Computed values

r²SCAN run on CuSc6S5 in #12 finished: unscreened plasma energy of free electrons = 2.57 eV, least unscreened plasma energy over polarisations = 2.32 eV, lowest plasmon = 12.33 eV, plasmonic quality −ε1/ε2 at 633 nm = 0.71, sunlight absorbed by an opaque piece = 45 %, daylight through a 10 nm film = 50 %
r²SCAN run on VW7 in #123 finished: unscreened plasma energy of free electrons = 6.65 eV, least unscreened plasma energy over polarisations = 6.55 eV, lowest plasmon = 10.42 eV, plasmonic quality −ε1/ε2 at 633 nm = 0.04, sunlight absorbed by an opaque piece = 38 %, daylight through a 10 nm film = 19 %
r²SCAN run on Ti3Pd12Ag in #123 finished: unscreened plasma energy of free electrons = 3.59 eV, least unscreened plasma energy over polarisations = 2.59 eV, lowest plasmon = 8.68 eV, plasmonic quality −ε1/ε2 at 633 nm = 0.14, sunlight absorbed by an opaque piece = 37 %, daylight through a 10 nm film = 12 %
r²SCAN run on BaLaIn6 in #25 finished: unscreened plasma energy of free electrons = 3.58 eV, least unscreened plasma energy over polarisations = 2.41 eV, lowest plasmon = 10.83 eV, plasmonic quality −ε1/ε2 at 633 nm = 0.24, sunlight absorbed by an opaque piece = 35 %, daylight through a 10 nm film = 20 %